DFT results

When Ba on Cs's site in CsLiHgTe2 (space group I-4m2) (in the growth that favours it most) is calculated with r2SCAN+rVV10 with HSE06 band edges, the formation energy with Fermi level in mid gap is 0.53 eV.

We ran r2SCAN with HSE06 band edges on Cd vacancy in Rb2Cd(SeO3)2 (space group R-3m) (in the growth that favours it most) (remark: further charges may be stable) and found that its formation energy with Fermi level in mid gap is 0.59 eV.

We ran r2SCAN with HSE06 band edges on the Zn vacancy in 15R-zinc sulfide (3a site (0, 0, 0), most favorable growth conditions for the defect) (remark: further charges may be stable) and found that its formation energy with Fermi level in mid gap is 1.08 eV.

We ran r2SCAN with HSE06 band edges on O-site N in X2 phase yttrium orthosilicate (8f position, fractional coordinates 0.09, 0.5, 0.14, synthesis conditions most favouring the defect) and found that its formation energy with Fermi level in mid gap is 1.60 eV.

We ran r2SCAN with HSE06 band edges on the Br vacancy in LiSr2(CN2)Br3 (space group Fd-3m) (defect formation energy minimized over growth conditions) and found that its formation energy with Fermi level in mid gap is -0.59 eV.

We ran r2SCAN with HSE06 band edges on Sn on Sb's site in CuPdSbS3 (space group P212121) (in the growth that favours it most) (remark: further charges may be stable) and found that its formation energy with Fermi level in mid gap is 0.37 eV.

We ran r2SCAN with HSE06 band edges on the O vacancy in Bi3SbO7 (space group P-1) (2i site at (0.47, 0.38, 0.18), under the growth conditions most favorable for the defect) (remark: further charges may be stable) and found that its formation energy with Fermi level in mid gap is 0.57 eV.

We ran r2SCAN+rVV10 with HSE06 band edges on an Y antisite on the Au site in Y3Au3Bi4 intermetallic (space group I-43d) (defect formation energy minimized over growth conditions) and found that its formation energy with Fermi level in mid gap is 4.25 eV.

When a native S interstitial in magnesium thioaluminate (MgAl2S4) (space group R-3m) (defect formation energy minimized over growth conditions) is calculated with r2SCAN+rVV10 with HSE06 band edges (remark: further charges may be stable), the formation energy with Fermi level in mid gap is 1.67 eV.

When a native O interstitial in thulium oxyiodide (TmOI) (space group P4/nmm) (defect formation energy minimized over growth conditions) is calculated with r2SCAN+rVV10 with HSE06 band edges (remark: further charges may be stable), the formation energy with Fermi level in mid gap is 3.40 eV.

When Ag-site Nd in alpha-magnesium silver antimonide (4a site (0, 0, 0.25), most favorable growth conditions for the defect) is calculated with r2SCAN with HSE06 band edges (remark: further charges may be stable), the formation energy with Fermi level in mid gap is 2.46 eV.

We ran r2SCAN with HSE06 band edges on Si-site P in γ-yttrium disilicate (space group P2_1/c) (defect formation energy minimized over growth conditions) and found that its formation energy with Fermi level in mid gap is 0.23 eV.

We ran r2SCAN with HSE06 band edges on a native Hf interstitial in β-hafnium molybdate (defect formation energy minimized over growth conditions) and found that its formation energy with Fermi level in mid gap is 0.25 eV.

We ran r2SCAN with HSE06 band edges on F on O's site in La2MgTiO6 (space group P21/c) (site 4e at 0.33 0.22 0.04, in the growth that favours it most) (remark: further charges may be stable) and found that its formation energy with Fermi level in mid gap is -1.10 eV.

When Lu vacancy in Lu2WO6 (space group P212121) (site 4a at 0.01 0.1 0.47, in the growth that favours it most) is calculated with r2SCAN with HSE06 band edges (remark: further charges may be stable), the formation energy with Fermi level in mid gap is 2.54 eV.

When the Au vacancy in potassium gold selenide KAuSe (space group Cmcm) (defect formation energy minimized over growth conditions) is calculated with r2SCAN+rVV10 with HSE06 band edges, the formation energy with Fermi level in mid gap is 0.00 eV.

We ran r2SCAN+rVV10 with HSE06 band edges on O-site F in scandium oxychloride (ScOCl) (space group Pmmn) (defect formation energy minimized over growth conditions) (remark: further charges may be stable) and found that its formation energy with Fermi level in mid gap is -1.07 eV.

When Ga on In's site in InGa7As8 (space group F-43m) (in the growth that favours it most) is calculated with r2SCAN with HSE06 band edges (remark: Its formation energy is below zero at every Fermi level, so either the crystal takes up this defect in bulk, or a competing phase that would limit it isn't listed), the formation energy with Fermi level in mid gap is -0.29 eV.

When Ge-site Sb in chalcopyrite magnesium germanium phosphide (defect formation energy minimized over growth conditions) is calculated with r2SCAN with HSE06 band edges, the formation energy with Fermi level in mid gap is 1.12 eV.

When a P antisite on the S site in Ga3Al2P3S3 (space group Pmm2) (Wyckoff site 2h, x = 0.5, y = 0.34, z = 0.73, growth conditions giving the lowest defect formation energy) is calculated with r2SCAN with HSE06 band edges (remark: further charges may be stable), the formation energy with Fermi level in mid gap is 0.70 eV.

We ran r2SCAN with HSE06 band edges on Zn vacancy in Ag2ZnSnS4 (space group I-42m) (in the growth that favours it most) (remark: further charges may be stable) and found that its formation energy with Fermi level in mid gap is 1.19 eV.

When the Be vacancy in ordered BeGe0.5Si0.5As2 (space group I-4) (2a site (0, 0, 0), most favorable growth conditions for the defect) is calculated with r2SCAN with HSE06 band edges (remark: further charges may be stable), the formation energy with Fermi level in mid gap is 1.74 eV.

When Ge-site Fe in Ba2GeS4 (space group Pnma) (defect formation energy minimized over growth conditions) is calculated with r2SCAN+rVV10 with HSE06 band edges (remark: The perfect crystal gains by a distortion that a defect or a carrier set off in another calculation, so it is probably unstable at 0 K, and these numbers are for the undistorted form), the formation energy with Fermi level in mid gap is 0.04 eV.

We ran r2SCAN with HSE06 band edges on an Ag antisite on the Cu site in AgCu2PS4 (space group Pmn2_1) (defect formation energy minimized over growth conditions) (remark: further charges may be stable) and found that its formation energy with Fermi level in mid gap is 0.16 eV.

When Nb-site Co in copper niobium vanadium telluride Cu6NbVTe8 (space group P-42m) (defect formation energy minimized over growth conditions) is calculated with r2SCAN+rVV10 with HSE06 band edges (remark: further charges may be stable), the formation energy with Fermi level in mid gap is 0.90 eV.

When the N vacancy in α-NaFeO2-type SrHfN2 (defect formation energy minimized over growth conditions) is calculated with r2SCAN with HSE06 band edges (remark: further charges may be stable), the formation energy with Fermi level in mid gap is -0.79 eV.

When Mg vacancy in MgCuP (space group Pnma) (in the growth that favours it most) is calculated with r2SCAN with HSE06 band edges, the formation energy with Fermi level in mid gap is 0.44 eV.

We ran r2SCAN with HSE06 band edges on the In vacancy in bismuth indium molybdenum oxide Bi3InMo2O12 (space group C2/c) (defect formation energy minimized over growth conditions) (remark: further charges may be stable) and found that its formation energy with Fermi level in mid gap is 2.67 eV.

When Ge-site Sb in Ag2MgGeS4 (space group I-4) (defect formation energy minimized over growth conditions) is calculated with r2SCAN with HSE06 band edges, the formation energy with Fermi level in mid gap is 0.98 eV.

We ran r2SCAN with HSE06 band edges on Mg-site Li in CaMg3GeN4 (space group Cm) (2a site at x = 0.79, y = 0, z = 0.15, in equilibrium with the competing phases the host would decompose into) (remark: further charges may be stable) and found that its formation energy with Fermi level in mid gap is 1.28 eV.

When interstitial Zn in CdZn4S5 (space group P3m1) (in the growth that favours it most) is calculated with r2SCAN with HSE06 band edges (remark: further charges may be stable), the formation energy with Fermi level in mid gap is 2.22 eV.

When an interstitial H atom in alpha-quartz germanium dioxide (space group P3_121) (defect formation energy minimized over growth conditions) is calculated with r2SCAN with HSE06 band edges, the formation energy with Fermi level in mid gap is 0.16 eV.